r2SCAN gives Li2CaSnF8 (space group I-4) a cell volume (Z = 2) of 269.5 Å³.

r2SCAN predicts that AcAlGe (space group I4_1md) has a cell volume of 309.6 Å³ and a number of atoms in the cell of 12.

r2SCAN+U gives TlFeO3 (space group Pnma) a cell volume of 228.8 Å³ and a number of atoms in the cell of 20.

rigid-ion Morse (force field) predicts that ordered Sn0.5Ge0.25Si0.25O2 (space group Cmmm) has a cell volume of 248.5 Å³ and a number of atoms in the cell of 24.

LDA predicts that bismuth telluride (Bi2Te3) (space group I4_1md) has a cell volume of 701.5 Å³ and a number of atoms in the cell of 20.

Stillinger-Weber (force field) predicts that Cd5SeTe4 (space group I-4) has a cell volume of 652.4 Å³ and a number of formula units Z of 2.

r2SCAN predicts that Mg4Pd3Cu (space group Fmmm) has a cell volume of 499.9 Å³, a number of atoms in the cell of 32 and a volume per atom of 15.62 Å³.

r2SCAN gives Pb2Sb2O4ICl (space group Amm2) a cell volume of 418.8 Å³ and a number of formula units Z of 2.

PBEsol gives LaSnO2Br (space group Cm) a cell volume (30 atoms) of 613.1 Å³.

MACE-MPA-0 (machine-learned potential) predicts that Sr2TiPbO6 (space group P4/mmm) has a cell volume (10 atoms) of 140.0 Å³.

r2SCAN gives CoAlGe (space group P4/nmm) a cell volume of 84.30 Å³ and a number of atoms in the cell of 6.

r2SCAN gives WMoNi2P4 (space group P-6m2) a cell volume of 107.2 Å³ and a number of formula units Z of 1.

r2SCAN gives Sr2AuScO6 (space group Fm-3m) a cell volume (40 atoms) of 517.6 Å³.

PBEsol gives BAl3Sb4 (space group Pmm2) a cell volume of 201.4 Å³ and a number of atoms in the cell of 8.

r2SCAN gives ordered Mg0.2Hg0.8S (space group P3m1) a cell volume (20 atoms) of 509.1 Å³ and a volume per atom of 25.46 Å³.

r2SCAN+rVV10 gives V3Ni2 (space group I4/mmm) a cell volume (10 atoms) of 118.3 Å³ and a volume per atom of 11.83 Å³.

r2SCAN predicts that silver hexafluoroarsenate (AgAsF6) (space group P-31c) has a cell volume (Z = 2) of 225.0 Å³.

PBEsol gives SrAgAu4 (space group P-6m2) a cell volume of 123.8 Å³ and a number of atoms in the cell of 6.

r2SCAN+D3(BJ)-ATM predicts that WMoS4 (space group P-6m2) has a cell volume of 109.0 Å³, a number of formula units Z of 1 and a volume per atom of 18.17 Å³.

PBEsol gives Mg4Zn3HgAs4 (space group P1) a cell volume (12 atoms) of 247.0 Å³.

r2SCAN gives Y2NiInSn5 (space group Amm2) a cell volume (Z = 2) of 444.8 Å³.

vdW-DF3-opt2 gives molybdenum diboride (MoB2) (space group R-3m) a cell volume (hexagonal axes) of 85.59 Å³ and a number of formula units Z of 3.

r2SCAN predicts that Ru2Os5B4 (space group R-3m) has a cell volume (hexagonal axes, 33 atoms) of 371.2 Å³.

PET-OMat-S+D3(BJ) (machine-learned potential) gives tungsten disulfide (WS2) (space group P6_3/mmc) a cell volume of 105.8 Å³ and a number of atoms in the cell of 6.